Calculations on rhombohedral GaCo8Sc3 (space group R3m) with DFT (r2SCAN) yield a magnetic polarization J of 0.79 T and a Fermi-level spin polarization of -53 %.
With r2SCAN+rVV10, we obtain for Rb3Y3PuSe8 (space group R-3m) a magnetic polarization J of 0.097 T.
With DFT (r2SCAN), we obtain for tetragonal AlZn2Y5 (space group I4/mcm) a magnetic polarization J of 0.050 T and a Fermi-level spin polarization of -3 %.
Calculations on triclinic MnTl2LiI6 (space group P-1) with r2SCAN+U+rVV10 yield a magnetic polarization J of 0.13 T and a Fermi-level spin polarization of 85 %.
Calculations on orthorhombic Co5MoTi6 (space group Cmmm) with DFT (r2SCAN) yield a magnetic polarization J of 0.22 T and a Fermi-level spin polarization of 61 %.
Calculations on monoclinic MnCaBa2O6 (space group C2/c) with r2SCAN+U yield a magnetic polarization J of 0.41 T and a Fermi-level spin polarization of -100 %.
With DFT (r2SCAN), we obtain for CeAg3F8 (space group R-3m) a magnetic polarization J of 0.068 T and a Fermi-level spin polarization of -100 %.
Calculations on SrPd2O4 (space group I41/a) with DFT (r2SCAN) yield a magnetic polarization J of 0.25 T and a Fermi-level spin polarization of -84 %.
Calculations on monoclinic Pu2Br3Cl (space group C2/m) with r2SCAN+U yield a magnetic polarization J of 0.69 T.
With DFT (r2SCAN), we obtain for β-Al9Mn3Si a magnetic polarization J of 0.33 T and a Fermi-level spin polarization of -4 %.
With r2SCAN+U, we obtain for VSb3(PO4)6 (space group P1) a magnetic polarization J of 0.052 T.
With r2SCAN+U, we obtain for triclinic VPuF6 (space group P-1) a magnetic polarization J of 0.74 T.
Experiment gives CuMg0.5Mn1.5O4 (alloy, spinel, Fd-3m) a saturation moment per atom of 0.546 μB (4.2 K, treated at 700 C in N2, cooled very slowly). Calculations on cubic Mn3MgCu2O8 (space group P4332) with r2SCAN+U yield a magnetic polarization J of 0.74 T.
With DFT (r2SCAN), we obtain for rhombohedral AgPdBa6 (space group R-3) a magnetic polarization J of 0.009 T.
Calculations on Na2AmS3 (space group C2/m) with DFT (r2SCAN) yield a magnetic polarization J of 0.42 T and a Fermi-level spin polarization of 100 %.
Calculations on K3MnPu2Se6 (space group C2/m) with r2SCAN+rVV10 yield a magnetic polarization J of 0.48 T and a Fermi-level spin polarization of 100 %.
Calculations on cubic Zn3RbCs4F12 (space group Im-3m) with DFT (r2SCAN) yield a magnetic polarization J of 0.034 T and a Fermi-level spin polarization of -100 %.
With DFT (r2SCAN), we obtain for CuTiS2 (space group R3m) a magnetic polarization J of 0.15 T and a Fermi-level spin polarization of -56 %.
With r2SCAN+U+rVV10, we obtain for monoclinic MnAgK2Cl6 (space group C2/m) a magnetic polarization J of 0.19 T and a Fermi-level spin polarization of 100 %.
Calculations on C10H16CaCuO10 (space group P-1) with r2SCAN+rVV10 yield a magnetic polarization J of 0.033 T.
With DFT (r2SCAN), we obtain for FeNi15Zn4 (space group P4/mmm) a magnetic polarization J of 0.57 T and a Fermi-level spin polarization of -48 %.
Calculations on cubic RhMgSc4 (space group F-43m) with DFT (r2SCAN) yield a magnetic polarization J of 0.068 T and a Fermi-level spin polarization of 22 %.
Calculations on tetragonal VSbO4 (space group I41md) with DFT (r2SCAN) yield a magnetic polarization J of 0.35 T.
Calculations on orthorhombic MnSrKO4 (space group P212121) with r2SCAN+U yield a magnetic polarization J of 0.22 T.